Computed values

At the DFT (r2SCAN) level, Al2Au4Zr3 (space group No. 12) shows a spin polarization of the density of states at the Fermi level of 5 %. According to r2SCAN+rVV10, Nb2AgS4 (space group No. 156) has a spin polarization of the density of states at the Fermi level of -10 %.